AM05 run on Bi₂P₂Te₃ [C2/m] finished: conventional cell volume = 390.9 Å³, number of formula units Z = 2, volume per atom = 27.92 Å³
DFT-r2SCAN run on Zn₂Au₆Pd [P4₂/mnm] finished: cell volume (Z = 2) = 295.9 Å³
MACE-MPA-0 (machine-learned potential) run on Hg₄S₂SeTe [Cm] finished: volume of the unit cell = 490.1 Å³, number of formula units Z = 2, volume per atom = 30.63 Å³
r2SCAN+rVV10 run on BaTe₃ [P4̄2₁m] finished: volume of the conventional unit cell (8 atoms) = 280.2 Å³, volume per atom = 35.03 Å³
SevenNet-0 (machine-learned potential) run on GaPO2S2 [P1] finished: unit cell volume (Z = 1) = 120.4 Å³, volume per atom = 20.06 Å³
MACE-MPA-0 (machine-learned potential) run on SnCuNi₂ [Fm3̄m] finished: volume of the conventional unit cell = 213.3 Å³, number of formula units Z = 4
DFT-r2SCAN run on TaSrCsO₄ [P2₁/m] finished: unit cell volume = 314.6 Å³, number of formula units Z = 2
HSE12s run on Al₅Rh₂Ti [Cm] finished: unit cell volume (16 atoms) = 235.6 Å³, volume per atom = 14.73 Å³
DFT-PBEsol run on Zr₂AcKO₆ [Cm] finished: cell volume V = 280.8 Å³, number of atoms in the cell = 20, volume per atom = 14.04 Å³
DFT-PBE run on Ag₈SO₃ [F4̄3m] finished: unit cell volume = 984.7 Å³, number of atoms in the cell = 48, volume per atom = 20.52 Å³
r2SCAN+D3(BJ)-ATM+SOC run on SnHgCa₂ [I4/mmm] finished: cell volume = 217.4 Å³, number of formula units Z = 2, volume per atom = 27.17 Å³
HSE06+D3 run on Ca2Hg5Cd5O10(OH)2Cl2 [R3m] finished: conventional cell volume (hexagonal axes) = 1353 Å³, number of formula units Z = 3
optB86b-vdW run on (H₃O)Cl·H₂O [P1] finished: volume of the unit cell (8 atoms) = 85.44 Å³, volume per atom = 10.68 Å³
DFT-r2SCAN run on Ba4Gd3Y5O15 [Pm] finished: conventional cell volume = 445.0 Å³, number of atoms in the cell = 27, volume per atom = 16.48 Å³
r2SCAN+rVV10 run on CsCe2N3 [P-3m1] finished: cell volume V (6 atoms) = 112.9 Å³
DFT-r2SCAN run on Mo₅W [Cmmm] finished: unit cell volume = 188.2 Å³, number of atoms in the cell = 12, volume per atom = 15.69 Å³
DFT-r2SCAN run on RuTiLaO₆ [P312] finished: unit cell volume (Z = 1) = 119.2 Å³
DFT-r2SCAN run on Mg₃NF₃ [Pm3̄m] finished: conventional cell volume = 73.85 Å³, number of formula units Z = 1
HSE06+D3 run on ZrTe₃O₈ [Ia3̄] finished: conventional cell volume = 1391 Å³, number of atoms in the cell = 96, volume per atom = 14.49 Å³
DFT (LDA) run on Cd₅La [P6/mmm] finished: cell volume V (6 atoms) = 133.9 Å³, volume per atom = 22.32 Å³
DFT-r2SCAN run on CuAl2-type FeGe₂ finished: unit cell volume (Z = 4) = 171.8 Å³
rev-vdW-DF2 run on GeSc₂SeTe₃ [R3m] finished: unit cell volume (hexagonal axes) = 617.6 Å³, number of formula units Z = 3
vdW-DF3-opt2 run on AuCuPd₂V₆ [Amm2] finished: unit cell volume (Z = 2) = 275.4 Å³, volume per atom = 13.77 Å³
DFT-PBEsol run on MgCaBa₃ [Cmcm] finished: unit cell volume = 942.5 Å³, number of formula units Z = 4
r2SCAN+rVV10 run on LaSbSe [P4/nmm] finished: unit cell volume (6 atoms) = 167.2 Å³
DFT-r2SCAN run on BaPbSiO3(SeO3) [P1] finished: cell volume = 331.4 Å³, number of atoms in the cell = 20, volume per atom = 16.57 Å³
PET-OMat-S (machine-learned potential) run on SnIn₂Br₄ [C2/m] finished: volume of the conventional unit cell = 562.0 Å³, number of formula units Z = 2
N12 run on Mn₂CaAs₂ [P3̄m1] (remark: not the ground state) finished: cell volume (5 atoms) = 87.67 Å³, volume per atom = 17.53 Å³
BEEF-vdW run on antiperovskite SnSr₃O [Pm3̄m] finished: unit-cell volume = 140.6 Å³, number of formula units Z = 1, volume per atom = 28.11 Å³
DFT-r2SCAN run on Sn₅C₃Ge₂ [P3m1] finished: cell volume = 207.0 Å³, number of formula units Z = 1, volume per atom = 20.70 Å³
WC run on Cs2TeCl4Br2 [I4/mmm] finished: conventional cell volume (Z = 2) = 588.3 Å³, volume per atom = 32.68 Å³
DFT-r2SCAN run on Ge₃As₄ [Fd3̄m] finished: unit cell volume (Z = 8) = 1246 Å³